formula; space group; theory; result
rock salt PbPo; -; r2SCAN+rVV10; "average on-site force constant of Pb 38 N/m; average on-site force constant of Po 54 N/m"
Mo3Fe3C; Fd-3m, cubic; DFT-r2SCAN; magnetic moment at the Mo site -0.04 μ_B